Calculated properties

When cubic NeRh4P12 (Im-3) is calculated with r2SCAN, the conventional cell volume (Z = 2) is 520.2 Å³ and the volume per atom is 15.30 Å³.
When monoclinic Nb2MoTe6 (C2/m) is calculated with r2SCAN+D3(BJ), the unit cell volume is 479.5 Å³ and the number of formula units Z is 2.